Formula	Symmetry	Case	Theory	Softest optical mode frequency at q = 0 (negative if unstable) [1/cm]
ZrAgGa2	P4/mmm	at 1.5 GPa	PBEsol	97.70
rhombohedral Ta₂NbWO₆	R3	-	r2SCAN	-69.00
hexagonal TaIrCo	P6₃/mmc	-	MACE-MPA-0 (machine-learned potential)	100.3
Ta4N3	I4/mmm	+1.6% uniaxial strain along [001]	PET-OMat-S (machine-learned potential)	91.49
orthorhombic SiH₃I	Pmn2₁	-	rVV10	32.23
BeZn3S3Te	P3m1	-	r2SCAN	41.93
HP1-silicon disulfide	P2₁/c	pressure: 8 GPa	PET-OMAD-S+D3(BJ) (machine-learned potential)	98.23
tetragonal Ti₂AlAg	P4/mmm	-	N12	158.8